K2TlNp2O7 (P-1) | r²SCAN+U | largest spin moment within a sphere 1.65 μB
Sc(O2)(PO4) (P21/c) | DFT-r2SCAN | largest spin moment within a sphere 0.55 μB | best other order less best altermagnet -59 meV per magnetic atom
TaCrSe4 (#10) | r²SCAN+rVV10 | largest spin moment within a sphere 2.78 μB
PaCuCsTe3 (#63) | r²SCAN+rVV10 | largest spin moment within a sphere 1.06 μB
Li4Re3O8 (R-3m) | DFT-r2SCAN | largest spin moment within a sphere 0.49 μB | best other order less best altermagnet -2.7 meV per magnetic atom
Ir12RhCo3 (#123) | DFT-r2SCAN | largest spin moment within a sphere 2.05 μB
V2CsO5 (#14) | r²SCAN+U | largest spin moment within a sphere 0.67 μB | best other order less best altermagnet -3.1 meV per magnetic atom
Sc3Co2 (C2/m) | DFT-r2SCAN | largest spin moment within a sphere 1.01 μB
GaIrMn (#62) | DFT-r2SCAN | largest spin moment within a sphere 3.74 μB | best other order less best altermagnet -17 meV per magnetic atom
barium cobalt vanadate (#148) | r²SCAN+U | largest spin moment within a sphere 2.59 μB